Crystal; Symmetry; Case; Method; Remark; Result; measured
W₅Mo; Cmmm; -; DFT-r2SCAN; -; "states at the Fermi level per eV per atom of its element (W 5d) 0.35; states at the Fermi level per eV per atom of its element (Mo 4d) 0.47"; -
Sr7Nb6O21; R-3; interstitial Cl; DFT-r2SCAN; with one O atom pushed out of its site; volume that one added Cl atom takes up 15.2 Å³; -
β-silicon nitride; P6₃/m; pair made of Si-site P and Si on the N site; DFT-HSE06; "P_Si–Si_N(0) can rearrange into a lower defect; P_Si–Si_N can rearrange into a lower defect"; binding energy (positive if they attract) (P_Si(+1) + Si_N(-1) → P_Si–Si_N(0)) 2.82 eV; -
BN; F-43m; interstitial H next to interstitial H; PBE0; -; "binding energy (positive if they attract) (H_i(+1) + H_i(+1) → H_i–H_i(+2)) -0.39 eV; binding energy (positive if they attract) (H_i(0) + H_i(0) → H_i–H_i(0)) 3.58 eV"; -
FeMoTe2; P3m1; -; r²SCAN + SOC; -; "orbital moments (spins along a, Fe) 0.065 μB; orbital moments (spins along a, Mo) 0.006 μB"; -
VP2O7; P21/c; -; r²SCAN+U; -; "effective density of valence states at 300 K 1.9e+20 per cm³; distance to the next valence band of its spin 0.01 eV; distance to the valence top of the other spin 1.13 eV"; -
NbSeBr3; P2/c; -; HSE06 + SOC; -; undoped Seebeck coefficient (900 K) -231 μV/K; -
NaTe; Pbcn; -; DFT-HSE06; -; calculated band gap 1.19 eV; -
BaCrSn₂Cl₈; P-1; -; r²SCAN+U+rVV10; -; volume 29.2 Å³ per atom; -
TlInPo₂; I4/mcm; -; r²SCAN shifted to the HSE06 gap + SOC; -; "refractive index at long wavelengths 4.61; electronic permittivity 21.2; refractive index at 589 nm 3.72; birefringence at long wavelengths 0.318; birefringence at 589 nm 0.375; onset of direct absorption at 1 per μm 0.53 eV"; -
vanadyl arsenate; P2₁/c; -; DFT-r2SCAN; -; "elastic constant (C44) 31.8 GPa; elastic constant (C55) 52.7 GPa; elastic constant (C66) 24.7 GPa; elastic constant (C15) -13.5 GPa; elastic constant (C25) 0.5 GPa; elastic constant (C35) 12.9 GPa"; -
cubic CaVO3; Pm-3m; -; DFT-PBEsol; doubtful; volume 10.6 Å³ per atom; -
Zr₃Ta₃FeGa₂; P-62m; -; DFT-r2SCAN; -; "mean Bader charge (Zr) 1.28 e; mean Bader charge (Ta) 0.24 e; mean Bader charge (Fe) -1.67 e; mean Bader charge (Ga) -1.43 e"; -
Sc₃MnRh₄; R-3m; -; DFT-r2SCAN; -; "mean Bader basin volume (Sc) 9.8 Å³; mean Bader basin volume (Mn) 12.1 Å³; mean Bader basin volume (Rh) 21.4 Å³"; -
Cr₃Al(110) surface; Pm-3n; outermost layer a half-occupied layer of Al, subsurface 2 Cr; DFT-r2SCAN; -; work function 4.27 eV; -
Na5AmTaP4; Cc; -; DFT-r2SCAN; -; "mean Bader charge (Na) 0.82 e; mean Bader charge (Am) 1.28 e; mean Bader charge (Ta) 1.47 e; mean Bader charge (P) -1.71 e"; -
SrMgGa₃; Cmcm; -; DFT-r2SCAN; -; "interband ε2 (0.5 eV) 43; interband ε2 (0.75 eV) 23; interband ε2 (1 eV) 18; interband ε2 (1.25 eV) 14; interband ε2 (1.5 eV) 16; interband ε2 (2 eV) 17"; -
La₂Y₃ScTe₆; C2/m; -; r²SCAN+rVV10; -; "nearest neighbours (Sc–Te) 2.98 Å; nearest neighbours (Y–Te) 3.02 Å; nearest neighbours (La–Te) 3.18 Å"; -
Si4N5; C2/m; temperature: 300; DFT-r2SCAN; -; "lattice thermal conductivity in its best direction at 300 K by the Boltzmann equation in r2SCAN 264.71 W/(m K); mean lattice thermal conductivity with one isotope of each element at 300 K by the Boltzmann equation in r2SCAN 147.95 W/(m K); share of the heat-carrying phonons' scattering that is by four-phonon collisions at 300 K by the Boltzmann equation in r2SCAN 1.9 %; free path beyond which half of the heat is carried at 300 K by the Boltzmann equation in r2SCAN 351.9 nm; lattice thermal conductivity along a at 300 K by the Boltzmann equation in r2SCAN 73.72 W/(m K); lattice thermal conductivity along b at 300 K by the Boltzmann equation in r2SCAN 264.71 W/(m K)"; -
K₂InNpO₆; Fm-3m; -; r²SCAN shifted to the HSE06 gap + SOC; -; "direct absorption at 589 nm 0.00 per μm; efficiency of an ideal solar cell 0.5 μm thick by direct absorption 9.4 %"; -
Na₂InNpCl₆; R3; -; r²SCAN+U; -; "electrons per atom (filled shells, Cl 3p) 5.5; band centre from the valence band top (filled shells, Cl 3p) -3.09 eV"; -
A15 trichromium silicide; -; (001)-plane biaxial strain: +3%, cell clamped out of plane; AM05; -; calculated band gap 0.00 eV; unstrained Cr3Si (A15, Pm-3n): band gap = 0 eV (metallic, no gap)
TaRu₅Si₄; P4/mmm; -; DFT-HSE06; -; formation energy -0.79 eV per atom; -
Cd2GeP4; Pnma; -; DFT-r2SCAN; -; "mean on site force constant (Cd) 80 N/m; mean on site force constant (Ge) 209 N/m; mean on site force constant (P) 174 N/m"; -